[r2SCAN] Li4 O6 Ru1 Zr1 (space group C2, monoclinic): energy above hull = 34 meV/atom, cohesive energy = 5.25 eV/atom, density = 4.57 g/cm³
[r²SCAN+rVV10] Cl5 K2 Na1 Sn1 (space group Cmc2₁, orthorhombic): energy above hull = 75 meV/atom, cohesive energy = 3.28 eV/atom, density = 2.59 g/cm³, formation energy with spin-orbit coupling = -1.836 eV/atom
[r²SCAN+rVV10] AgCN (space group R3m): energy above hull = 507 meV/atom, cohesive energy = 4.73 eV/atom, density = 4.43 g/cm³ [lab value: density = 3.95 g/cm³ (given as specific gravity)]
[r²SCAN+U] C1 F1 K1 Mn1 O3 (space group P-6c2, hexagonal): energy above hull = 0.0 meV/atom, density = 3.00 g/cm³
[r²SCAN+rVV10] Cs4 Er1 Ho3 Se8 (space group R-3m, rhombohedral): energy above hull = 2 meV/atom, density = 6.03 g/cm³
[r²SCAN+rVV10] CdBrCl (space group P3m1): energy above hull = 7 meV/atom, cohesive energy = 2.61 eV/atom, density = 4.73 g/cm³
[r2SCAN] H6 Mg2 Ru1 (space group Fm-3m, cubic): energy above hull = 0.0 meV/atom, cohesive energy = 3.04 eV/atom, density = 3.59 g/cm³